Computed values

triclinic Pd2Ag9Au (#2); r²SCAN; Fermi-level DOS including spin-orbit effects: 0.29 per eV per atom
cubic Co2TaAl (#225); r²SCAN; average Bader volume of Co: 15.8 Å^3; average Bader volume of Ta: 13.8 Å^3; average Bader volume of Al: 6.5 Å^3